Computed values

r2SCAN+rVV10 run on Bi2Ta3Se6 (P63/mcm, no. 193) finished: field gradient Vzz (Bi) = 64.5 ×10²¹ V/m², field gradient's asymmetry (Bi) = 0.00, quadrupole coupling size (Bi) = 659 MHz, highest NQR line (Bi) = 110 MHz, field gradient Vzz (Ta) = -12.1 ×10²¹ V/m², field gradient's asymmetry (Ta) = 0.25